Computed values

Sr2Rh (space group Fm-3m), (110) surface, ending in Sr2Rh over Sr2Rh by r2SCAN → work function 2.79 eV
ScCo3Si2 (space group P6/mmm), (11-21) surface, no spin by r2SCAN → work function 4.75 eV
Sc8Se (space group P-62m), (10-10) surface, ending in half a plane of Sc2Se over Sc by r2SCAN → work function 3.54 eV
(101)-oriented WNi3 surface (space group I4/mmm), without spin polarization by r2SCAN → work function 4.93 eV
(101)-oriented AgCuGa4 surface (space group P4/mmm), 10.2 Å slab by EV93 → work function 3.73 eV
(101)-oriented NdOs2Si2 surface (space group I4/mmm), terminated by a half layer of Nd over Os by r2SCAN → work function 3.35 eV
(100)-oriented CoMn4O8 surface (space group C2/m), terminated by 2 O over CoMn2 by r2SCAN → work function 4.28 eV
(10-11)-oriented Cr2Mn surface (space group P-3m1), 9.9 Å slab by r2SCAN+rVV10 → work function 4.08 eV
BaW4B4 (space group C2/m), (001) surface by r2SCAN → work function 2.65 eV
A15 V3As (space group Pm-3n), (110) surface, ending in As over V by r2SCAN → work function 4.54 eV
(001)-oriented PbTe2 surface (space group Pa-3), 3.8 Å slab by HSE06 (remark: doubtful) → work function 4.14 eV
(110)-oriented Ce5Tl3 surface (space group I4/mcm), terminated by a half layer of Tl over 2 Ce by r2SCAN → work function 3.30 eV
(001)-oriented Mg4PdBi surface (space group C2/c), 5.3 Å slab by r2SCAN → work function 3.92 eV
Zr5Sb3S (space group P63/mcm), (11-22) surface, ending in Sb over 2 Zr by r2SCAN → work function 3.78 eV
(100)-oriented AuAg4In surface (space group Cmmm), 6.1 Å slab by r2SCAN → work function 4.33 eV
CrPd4 (space group I4/m), (001) surface, 5.8 Å film by r2SCAN+rVV10 (remark: not the ground state) → work function 4.85 eV
MoPt3 (space group Pmmm), (110) surface, 4.5 Å film by MS-B86bl → work function 5.28 eV
Co3Ni8 (space group C2/m), (31-2) surface by r2SCAN → work function 4.95 eV
(001)-oriented SrGaTeO5 surface (space group C2/c), terminated by O over Te by r2SCAN → work function 3.85 eV
(110)-oriented YAg2CuF8 surface (space group P-1), terminated by F over F and 2 F by r2SCAN → work function 6.92 eV
(010)-oriented Ta3NbC4 surface (space group Cmmm), terminated by TaNbC2 over Ta2C2 by r2SCAN → work function 3.55 eV
(0001)-oriented FeIr2 surface (space group P-3m1) by r2SCAN → work function 5.27 eV
(10-11)-oriented AlB2-type gadolinium diboride surface, terminated by B over Gd by r2SCAN → work function 2.98 eV
(012)-oriented Mg5In3 surface (space group Fmmm) by r2SCAN+rVV10 → work function 3.78 eV